Simulation summary

DFT (PBEsol) run on Mg4AuGa [No. 97] finished: lowest ω_opt(Γ) (< 0 if imaginary) = 91.15 cm⁻¹